Computed values

orthorhombic NbNiIrPt (space group Pmmm, #47); r²SCAN; cell volume 57.14 Å³; number of formula units Z 1; volume per atom 14.28 Å³
rhombohedral AlSe (aluminum monoselenide) (space group R-3m, #166); rev-vdW-DF2; cell volume (hexagonal axes) 302.4 Å³; number of atoms in the cell 12
orthorhombic Mo3ReSe8 (space group Pmm2, #25); r2SCAN+rVV10; cell volume (Z = 1) 246.6 Å³; volume per atom 20.55 Å³
tetragonal HfTi2InB (space group P4/mmm, #123); TM; cell volume (Z = 1) 84.79 Å³; volume per atom 16.96 Å³
rhombohedral Y9Bi2Te8 (space group R-3m, #166); r2SCAN+rVV10; cell volume (hexagonal axes) 1758 Å³; number of formula units Z 3; volume per atom 30.85 Å³
rhombohedral InGaAl2S6 (space group R3, #146); PBEsol; cell volume (hexagonal axes) 553.9 Å³; number of formula units Z 3
AgCu2Al (space group P-6m2); r2SCAN+D3(BJ)-ATM; cell volume 63.32 Å³; number of atoms in the cell 4; volume per atom 15.83 Å³
triclinic Al3In3N3P2As (space group P1, #1); PET-OMat-S (machine-learned potential); cell volume 429.4 Å³; number of formula units Z 2; volume per atom 17.89 Å³